Calculated properties

Task: estimate the PET-OMat-S (machine-learned potential) result for neutral Bi_Cd (site 2 of 2) in triclinic CdBiSb (P1) (36-atom cell, from the pure elements) (remark: doubtful: it relaxed to a cell whose proportions differ from the given one's by over 8%).
Answer: formation energy 0.34 eV

Q: What does PBEsol give for neutral V_Cs in cubic Cs2KRhCl6 (Fm-3m) (40-atom cell, from the pure elements)?
A: The formation energy is 4.41 eV.

Q: What does MACE-MPA-0 (machine-learned potential) give for neutral V_Ge in cubic HfGe (Fm-3m) (32-atom cell, Ge-rich)?
A: The formation energy is 2.14 eV.

Q: What does r2SCAN give for neutral P_N in trigonal GaAlNP (P3m1) (36-atom cell, from the pure elements)?
A: The formation energy is -0.01 eV.

Q: What does SevenNet-0 (machine-learned potential) give for neutral Li_i in trigonal Pb3Zr2TiO9 (P3m1) (30-atom cell, from the pure elements)?
A: The formation energy is -0.59 eV.

Task: estimate the r2SCAN+rVV10 result for neutral V_Te in tetragonal In2TeS4 (I4/m) (Te-rich).
Answer: formation energy 1.93 eV

Task: estimate the PET-MAD-S 1.6 (machine-learned potential) result for neutral V_Si in tetragonal Sc3Si2 (P4/mbm) (30-atom cell, Sc-rich).
Answer: formation energy 0.72 eV

Q: What does r2SCAN give for a neutral Bi vacancy in LaBi3Te6 (P21/m) (Bi-rich)?
A: The formation energy is 1.60 eV.

Q: What does r2SCAN give for a neutral Sc vacancy in YScO3 (Ibca) (site 8c at 0.46 0 0.25, Sc-rich)?
A: The formation energy is 13.32 eV.

Task: estimate the r2SCAN result for neutral V_Be in chalcopyrite BeSiAs2 (I-42d) (Be-rich).
Answer: formation energy 2.86 eV

Q: What does PBEsol give for a neutral In vacancy (site 3 of 4) in In4Al3AsSb6 (Cm) (42-atom cell, from the pure elements) (remark: doubtful)?
A: The formation energy is 2.14 eV.

Task: estimate the HSE06 result for neutral V_S (6-fold site) in monoclinic LaScNiS3 (P21/m) (24-atom cell, from the pure elements) (remark: doubtful: it includes the strain energy of another functional's geometry).
Answer: formation energy 4.08 eV